Compound; Space group; Method; Result
SrNiO2; Cmcm; r²SCAN; unit cell volume (16 atoms) 220.8 Å³
ZrGe3; Pmma; r²SCAN; "unit cell volume 1546 Å³; number of formula units Z 20"
NbWSiC3; P3m1; r²SCAN-L; "unit cell volume (Z = 1) 74.80 Å³; volume per atom 12.47 Å³"
ThCl2F2; Immm; r²SCAN+rVV10; unit cell volume (Z = 8) 861.6 Å³